Formula & Space group & System & Theory & Remark & Result \\
\hline
monoclinic KCu2(SO4)2(OH)2 & C2/m & - & r2SCAN & - & main component V_zz of the EFG tensor at S 3.27 ×10²¹ V/m²; η_Q(S) 0.65; magnitude of e²qQ/h at the S site 5.49 MHz; highest S NQR frequency 2.93 MHz \\
AgMoF6 & P-1 & (010) surface, ending in F over 2 F & r2SCAN+U & - & surface energy σ 0.10 J/m2 \\
monoclinic RhNbO4 & P21 & - & r2SCAN & - & calculated bandgap 0.92 eV \\
GdNiIn2 & Cmcm & - & r2SCAN & - & elastic constant C44 47.5 GPa; elastic constant C55 77.0 GPa; elastic constant C66 34.5 GPa \\
FrCmS2 & R-3m & - & r2SCAN+rVV10 & - & maximum spin moment within an atomic sphere 6.71 μ_B \\
MgPt2Sn2 & C2/m & - & r2SCAN & - & n(Pt 5d) per atom summed over filled states 9.2; E_F-referenced center of mass of the occupied Pt 5d partial DOS -3.45 eV; n(Sn 5s) per atom summed over filled states 1.5; E_F-referenced center of mass of the occupied Sn 5s partial DOS -7.91 eV; n(Sn 5p) per atom summed over filled states 2.9; E_F-referenced center of mass of the occupied Sn 5p partial DOS -3.62 eV \\
amorphous Si53Al47 oxide & - & - & r2SCAN with HSE06's shift & a learned potential made the glass & calculated E_g (Tauc) 6.270 eV; refractive index at a wavelength of 633 nm 1.538 \\
rhombohedral Cs2KAu3As2 & R-3m & - & r2SCAN+rVV10 & - & main component V_zz of the EFG tensor at Cs 2.27 ×10²¹ V/m²; η_Q(Cs) 0.00; magnitude of e²qQ/h at the Cs site 0.188 MHz; highest Cs NQR frequency 0.040 MHz; main component V_zz of the EFG tensor at K -1.43 ×10²¹ V/m²; η_Q(K) 0.00 \\
cubic NaGdFeH6 & F-43m & - & r2SCAN & - & modulus of rigidity 50.6 GPa; modulus of elasticity 123 GPa; Poisson ratio (ν) 0.22; ρ_calc 5.02 g/cc; K 72.7 GPa; elastic anisotropy index Aᵁ 0.02 \\
tetragonal La5NS4 & I4/mmm & (110)-oriented surface, 5.7 Å film & r2SCAN+rVV10 & - & WF 2.10 eV \\
hexagonal NaGeSb & P63mc & -1% biaxial strain in the (0001) plane & r2SCAN & - & calculated bandgap 0.38 eV \\
monoclinic Cs3Cu8Se6 & C2/m & - & r2SCAN & - & volume-normalised absorption cross-section of a small spherical particle in water over 400–700 nm 6.9 μm²/μm³; volume-normalised absorption cross-section of a small spherical particle in water over 700–1350 nm 2.2 μm²/μm³ \\
L12 TiAl3 & Pm-3m & -1% uniaxial strain along [110] & LDA & - & density of states N(E) averaged over approximately E_F ± 0.2 eV 0.576 states/eV per atom; average electron speed at the Fermi level 5.249 10⁵ m/s; strain energy 1.115 meV/atom; longitudinal stress in uniaxial tension (+) or compression (−) -2.149 GPa \\
tetragonal Zr3Pd4Bi2Sb2 & I-42m & electron transport & r2SCAN + SOC & The undoped crystal's own electrons and holes change the coefficient by 10 μV/K or more up to 10¹⁸ per cm³ at 600 K and up to 10¹⁹ at 900 K, and the second set's often at heavier doping and lower temperature too. Those values hang on the gap, and on giving electrons and holes the same relaxation time. HSE06 gives these bands a gap of 0.58 eV & thermopower at 900 K for a doping level of 1e+18 cm⁻³ -85 uV/K; thermopower at 900 K for a doping level of 1e+19 cm⁻³ -274 uV/K; thermopower at 900 K for a doping level of 1e+20 cm⁻³ -272 uV/K; thermopower at 900 K for a doping level of 1e+21 cm⁻³ -141 uV/K \\
monoclinic K3TlCe2S6 & C2/m & - & r2SCAN+rVV10 shifted to the HSE06 gap & - & n(0) 2.46; ε_∞ 6.03; RI at 589 nm 2.67; static electronic birefringence 0.448; birefringence value (Δn) at λ = 589 nm 0.645; photon energy at which the direct absorption coefficient reaches 1 μm⁻¹ 1.44 eV \\
Ta2WSi2 & P4/mbm & - & r2SCAN & - & elastic constant C11 436 GPa; elastic constant C12 154 GPa; elastic constant C13 171 GPa; elastic constant C33 322 GPa; elastic constant C44 166 GPa; elastic constant C66 140 GPa \\
tetragonal Co6AlSi & P4/mmm & - & r2SCAN & - & unscreened Drude plasma energy 6.01 eV; smallest eigenvalue of the unscreened plasma frequency tensor 5.79 eV; lowest plasmon excitation energy 18.42 eV; plasmonic FOM (−Re ε/Im ε) at 633 nm 0.22; total solar absorptance of an opaque surface 38 %; visible light transmittance of a 10 nm film 23 % \\
SbBO3 & P-1 & sheet, 1 layer & r2SCAN+D3(BJ) & - & direction-averaged hole mass m_h (harmonic mean) 0.870 m_e \\
rhombohedral CaZrSb2 & R-3m & - & r2SCAN+rVV10 & - & main component V_zz of the EFG tensor at Ca 0.23 ×10²¹ V/m²; η_Q(Ca) 0.00; magnitude of e²qQ/h at the Ca site 0.228 MHz; highest Ca NQR frequency 0.049 MHz; main component V_zz of the EFG tensor at Zr -2.74 ×10²¹ V/m²; η_Q(Zr) 0.00 \\
orthorhombic ZnMn11O16 & C222 & - & r2SCAN+U & - & spontaneous magnetization 0.19 T \\
monoclinic ZnWO4 & - & - & r2SCAN & - & percent change in lattice parameter a per 1% change in volume 0.35; percent change in lattice parameter b per 1% change in volume 0.45; percent c-axis strain at 1% volumetric strain 0.21 \\
tetragonal YCuTe2 & P-421m & - & r2SCAN+rVV10 & - & m_e* (DOS) 0.71 m_e; electron effective density of states (Nc) at 300 K 1.5e+19 cm^-3; E_CB2 − E_CB1 0.04 eV; hole effective mass m_p* 0.53 m_e; density of states effective mass of holes 0.85 m_e; N_V (300 K) 2e+19 cm^-3 \\
Cs2S2O6 & P63mc & - & r2SCAN & - & elastic constant C11 33.0 GPa; elastic constant C12 16.6 GPa; elastic constant C13 8.1 GPa; elastic constant C33 15.4 GPa; elastic constant C44 9.0 GPa \\
rhombohedral Sr2PtAg & R3m & - & r2SCAN & - & ΔH_f -0.49 eV per atom \\